Simulation summary

revTPSS run on Ti3Re2AgCd [Cmmm] finished: unit cell volume (Z = 4) = 445.8 Å³
r2SCAN run on CaRhO [P42/mmc] finished: unit-cell volume = 93.35 Å³, number of atoms in the cell = 6, volume per atom = 15.56 Å³
r2SCAN run on AlSi3N5 [Cmc21] finished: unit cell volume (36 atoms) = 378.7 Å³
r2SCAN run on NbRu3Co2Al4 [P4mm] finished: cell volume = 131.8 Å³, number of formula units Z = 1
WC run on RbKAuBr4 [Pmmm] finished: unit-cell volume = 247.0 Å³, number of atoms in the cell = 7
r2SCAN run on Ca3Ni6PdPt2 [R-3m] finished: unit cell volume (hexagonal axes, Z = 3) = 564.5 Å³
r²SCAN+rVV10 run on Pr2B4O8ICl [P1] finished: volume of the conventional unit cell = 221.9 Å³, number of formula units Z = 1
PBEsol run on CoRuAl2 [P4/mmm] finished: volume of the conventional unit cell (4 atoms) = 49.28 Å³, volume per atom = 12.32 Å³
HISS run on ZrSi2CGe2 [Imm2] finished: volume of the conventional unit cell = 222.7 Å³, number of atoms in the cell = 12
vdW-DF3-opt2 run on Si3C [P-4m2] finished: unit cell volume (Z = 1) = 59.23 Å³
PBE run on silicon carbide (SiC) [P63/mmc] finished: unit cell volume (4 atoms) = 33.69 Å³, volume per atom = 8.421 Å³
PBEsol+U run on BeCu2SiSe4 [I-42m] finished: unit cell volume (16 atoms) = 310.6 Å³
PET-OMat-S (machine-learned potential) run on Ti5Mo4Ni [P4/mmm] finished: cell volume V (10 atoms) = 153.8 Å³, volume per atom = 15.38 Å³
r2SCAN run on Ta2BSb [P63/mmc] finished: unit-cell volume = 130.7 Å³, number of formula units Z = 2
LDA run on YGa2 [P6/mmm] finished: volume of the conventional unit cell = 58.60 Å³, number of atoms in the cell = 3, volume per atom = 19.53 Å³
r²SCAN+rVV10 run on NiSnSe [P213] finished: volume of the unit cell = 219.7 Å³, number of formula units Z = 4
r²SCAN+rVV10 run on Hg3HfTe2Br6 [P-3m1] finished: cell volume V = 399.6 Å³, number of atoms in the cell = 12
MACE-MPA-0 (machine-learned potential) run on α-quartz GeO2 [P3121] finished: unit cell volume = 129.3 Å³, number of formula units Z = 3
LDA run on K2Mg5Sn3 [I4/mmm] finished: cell volume (20 atoms) = 542.2 Å³, volume per atom = 27.11 Å³
SCAN+rVV10 run on VPt4Si5 [P3m1] finished: conventional cell volume (Z = 1) = 156.3 Å³
r2SCAN run on TaPt [P4/mmm] finished: volume of the unit cell (Z = 1) = 32.22 Å³
PET-MAD-S 1.6 (machine-learned potential) run on Al2GaPAs2 [P1] finished: unit-cell volume (18 atoms) = 396.9 Å³, volume per atom = 22.05 Å³
PBEsol run on La3PS2 [Immm] finished: cell volume V (12 atoms) = 302.7 Å³, volume per atom = 25.22 Å³
PBEsol run on KBaCu2Te4 [I4mm] finished: cell volume (16 atoms) = 450.1 Å³